orthorhombic Ca3Sn2O7 (space group Cmc2_1) was studied in derived from AMSET without the carriers' screening of phonons (r2SCAN's bands fitted to HSE06's, with spin-orbit coupling), and from the phonons' Boltzmann equation (r2SCAN), where its ZT_max (p-type, T = 900 K, κph scaled from 300 K) equals 0.0335.